## GaAuSc [P-62m]
r2SCAN results
quadrupole coupling size (Ga): 17.5 MHz
highest NQR line (Ga): 10.0 MHz